{"compound": "SiS2", "space_group": "Cc", "method": "PBEsol", "mean distance from the S site to its 2 nearest neighbours [Å]": 2.143}